Computed values

DFT (PBEsol) gives hexagonal tin dioxide (P6₂22) a cell volume of 204.0 Å³, a number of formula units Z of 3 and a volume per atom of 22.67 Å³.